DFT results

Q: What does PET-MAD-S 1.6 (machine-learned potential) give for Hf8Rh2AgAu (I4/mmm, tetragonal) (-1% biaxial strain in the (110) plane)?
A: The lowest ω_opt(Γ) (< 0 if imaginary) is 48.35 cm⁻¹.

Q: What does r²SCAN+rVV10 with HSE06 band edges give for an InP(111)B (F-43m)/InSe(0001) (P-6m2) stack?
A: The ΔEv (film relative to the substrate) is 0.973 eV and the ΔEc (film relative to the substrate) is 1.25 eV.

Task: estimate the HSE06 result for CaNpF6 (Fm-3m, cubic).
Answer: calculated Eg (direct) 4.26 eV

Q: What does r²SCAN shifted to the HSE06 gap give for Ba3HfNb4O15 (P4bm, tetragonal)?
A: The RI at 589 nm (polarization ⊥ c) is 2.22 and the refractive index for 589 nm light polarised parallel to the c-axis is 2.20.

Q: What does PET-OMat-S+D3(BJ) (machine-learned potential) give for BaAg2SnS2Se2 (C2, monoclinic) (-2% biaxial strain in the (001) plane)?
A: The lowest ω_opt(Γ) (< 0 if imaginary) is 40.04 cm⁻¹.

Task: estimate the r²SCAN+rVV10 result for non-crystalline 58SiO2·42MgO (remark: a learned potential made the glass).
Answer: specific heat capacity in the harmonic approximation at 100 K 0.273 J/g·K, specific heat capacity in the harmonic approximation at 150 K 0.445 J/g·K, specific heat capacity in the harmonic approximation at 200 K 0.588 J/g·K, specific heat capacity in the harmonic approximation at 250 K 0.702 J/g·K, specific heat capacity in the harmonic approximation at 300 K 0.793 J/g·K and specific heat capacity in the harmonic approximation at 400 K 0.927 J/g·K

Q: What does r²SCAN with HSE06 band edges give for a Bi vacancy defect (VBi) in rhombohedral perovskite BiAlO3?
A: The PL band width W(300 K) for electron capture by the -2 state is 0.67 eV.

Q: What does r2SCAN give for Ti2Co2Pd (P4/mbm, tetragonal)?
A: The C_abs/V of a small sphere in water (400–700 nm) is 9.6 μm²/μm³ and the C_abs/V of a small sphere in water (700–1350 nm) is 4.0 μm²/μm³.

Task: estimate the r2SCAN result for V2Ru3In (P4/mmm, tetragonal).
Answer: mean atoms-in-molecules (AIM) basin volume for V 9.1 Å3, mean atoms-in-molecules (AIM) basin volume for Ru 17.5 Å3 and mean atoms-in-molecules (AIM) basin volume for In 16.1 Å3

Q: What does r2SCAN give for ordered SrSn1.5Ge0.5 (Pmm2, orthorhombic)?
A: The imaginary part of the dielectric constant due to interband transitions at 0.5 eV is 18, the imaginary part of the dielectric constant due to interband transitions at 0.75 eV is 41, the imaginary part of the dielectric constant due to interband transitions at 1 eV is 22, the imaginary part of the dielectric constant due to interband transitions at 1.25 eV is 16, the imaginary part of the dielectric constant due to interband transitions at 1.5 eV is 12 and the imaginary part of the dielectric constant due to interband transitions at 2 eV is 14.

Q: What does r2SCAN give for BaAgAuZn2 (Imm2, orthorhombic)?
A: The mean atoms-in-molecules (AIM) basin volume for Ba is 26.3 Å3, the mean atoms-in-molecules (AIM) basin volume for Ag is 22.8 Å3, the mean atoms-in-molecules (AIM) basin volume for Au is 28.1 Å3 and the mean atoms-in-molecules (AIM) basin volume for Zn is 18.9 Å3.

Q: What does PBEsol give for RuCo5 (Cmmm)?
A: The bulk modulus B0 is 213 GPa.

Q: What does HSE06 give for the (110) surface of RhNi4 (I4/m) (11.9 Å film)?
A: The calculated energy band gap is 0.00 eV.

Task: estimate the r2SCAN result for Y5MgRh6 (Immm, orthorhombic).
Answer: elastic stiffness constant C11 171 GPa, elastic stiffness constant C12 86.1 GPa, elastic stiffness constant C13 90.1 GPa, elastic stiffness constant C22 176 GPa, elastic stiffness constant C23 87.9 GPa and elastic stiffness constant C33 172 GPa

Q: What does HSE06+SOC give for conduction-band electrons in Ca2ZnSb2 (Cmc2_1, orthorhombic)?
A: The maximum PF/τ at 300 K is 4.0 ×10¹⁰ W/(m K² s), the maximum PF/τ at 600 K is 11 ×10¹⁰ W/(m K² s) and the maximum PF/τ at 900 K is 19 ×10¹⁰ W/(m K² s).

Q: What does r2SCAN give for the (01-18) Hf3TaC4 surface (R-3m, rhombohedral) (Hf3TaC4-terminated, with Hf3TaC4 beneath)?
A: The shift of the outer C atoms toward the vacuum, relative to the slab midplane is 0.00 Å, the shift of the outer Hf atoms toward the vacuum, relative to the slab midplane is -0.07 Å and the shift of the outer Ta atoms toward the vacuum, relative to the slab midplane is -0.22 Å.

Task: estimate the HSE06 result for the (110) surface of antifluorite Mg2Ge (Fm-3m) (ending in half a plane of Mg2Ge over Mg2Ge, from the bulk band edges).
Answer: surface EA 3.36 eV

Task: estimate the r²SCAN with hybrid band edges result for an amorphous NbYO4/4H-SiC gate stack (remark: a learned potential made the glass).
Answer: valence band offset (VBO, barrier for holes) 2.58 eV

Q: What does HSE06+SOC give for electrons in InSe3 (P1)?
A: The maximum PF/τ at 300 K is 5.3 ×10¹⁰ W/(m K² s), the maximum PF/τ at 600 K is 14 ×10¹⁰ W/(m K² s) and the maximum PF/τ at 900 K is 23 ×10¹⁰ W/(m K² s).

Q: What does r²SCAN+SOC give for Mg2Ir5AlB2 (P4/mbm, tetragonal) (remark: The undoped crystal's own electrons and holes change the coefficient by 10 μV/K or more up to 10²¹ per cm³ at 300 K, up to 10²¹ at 600 K and up to 10²¹ at 900 K, and the second set's often at heavier doping and lower temperature too. Those values hang on the overlap, and on giving electrons and holes the same relaxation time. r2SCAN can close a real gap)?
A: The intrinsic Seebeck coefficient along the a axis at 300 K is -5 uV/K, the intrinsic Seebeck coefficient along the a axis at 600 K is -11 uV/K, the intrinsic Seebeck coefficient along the a axis at 900 K is -13 uV/K, the Seebeck coefficient Sc of the undoped material at 300 K is 14 uV/K, the Seebeck coefficient Sc of the undoped material at 600 K is 22 uV/K and the Seebeck coefficient Sc of the undoped material at 900 K is 28 uV/K.

Q: What does LAK give for Sr2FeTaO6 (P4/mmm, tetragonal) (+3% biaxial strain in the (001) plane, other dimensions held)?
A: The maximum local spin moment is 4.196 Bohr magnetons.

Task: estimate the r²SCAN+U result for Co2(TeO3)F2 (Pnma, orthorhombic).
Answer: RMS atomic displacement (Co, a axis, 298 K) 0.078 Å, root-mean-square displacement of cobalt atoms along b at 298 K 0.077 Å, rms thermal displacement of Co atoms parallel to c at 298 K 0.080 Å, RMS atomic displacement (Te, a axis, 298 K) 0.073 Å, root-mean-square displacement of tellurium atoms along b at 298 K 0.070 Å and rms thermal displacement of Te atoms parallel to c at 298 K 0.078 Å

Q: What does Stillinger-Weber (force field) give for ordered ZnSe0.25Te0.75 (Cm, monoclinic)?
A: The Hill shear modulus is 25.88 GPa, the VRH Young's modulus is 68.53 GPa, the Poisson's ratio (Hill) is 0.324, the polycrystalline P-wave velocity is 4.220 km/s, the shear sound speed (polycrystalline) is 2.153 km/s and the elastic Debye temperature θD is 239.7 K.

Task: estimate the r2SCAN result for AlAsO4 (Cmmm) (at 300 K).
Answer: heat-carrier mean free path (median) 70 nm, median group velocity of heat-carrying phonons 5.1 km/s and median τ of heat-carrying phonons 12 ps

Task: estimate the r2SCAN result for SrZrO3 (Cmcm).
Answer: calculated energy band gap 4.07 eV

Task: estimate the r2SCAN result for ordered Mg0.5Hg0.5S (P3m1, trigonal) (at 300 K).
Answer: κL,a 4.3 W m-1 K-1, b-direction phonon thermal conductivity kph 4.3 W m-1 K-1 and LTC along the c-axis 1.8 W m-1 K-1

Task: estimate the r²SCAN+rVV10 result for Hf2ZrSe3Te3 (P3m1, trigonal) (on the lattice of Hf2TiSe3Te3).
Answer: electronic DOS in a window of about ±0.2 eV centered on the Fermi energy 0.204 states/eV per atom

Q: What does r²SCAN+rVV10 shifted to the HSE06 gap give for C16H11Cl2NO4 (P-1, triclinic)?
A: The energy at which direct absorption first reaches 1 per micrometre is 3.72 eV, the calculated excess of the optical onset over the energy gap is 0.03 eV, the energy at which direct absorption first reaches 10 per micrometre is 3.80 eV, the absorption coefficient at 589 nm from direct transitions is 0.00 per μm and the maximum theoretical PV efficiency for a 0.5-micrometer-thick absorber (direct absorption only) is 0.5 %.

Q: What does r2SCAN give for La2Cu2Si3 (Cmcm)?
A: The Fermi-level density of states is 0.18 per eV per atom.

Q: What does r2SCAN give for SrRh2P2 (P3_221, trigonal)?
A: The electron effective mass for density of states calculations is 0.46 m₀, the effective density of states for electrons at T = 300 K is 7.9e+18 per cm³, the energy separation to the next conduction band is 0.22 eV, the mh is 0.83 m₀, the density-of-states mass md* for holes is 3.8 m₀ and the Nv at 300 K is 1.9e+20 per cm³.

Task: estimate the HSE06 result for ZnGa2SnO6 (R3, rhombohedral) (+3% uniaxial strain along [11-20], other dimensions held) (remark: doubtful).
Answer: hole eff. mass (directional harmonic avg.) 2.281 m₀

Task: estimate the PET-OMat-S (machine-learned potential) result for WRuCu2 (I-4m2, tetragonal).
Answer: bulk modulus B0 230 GPa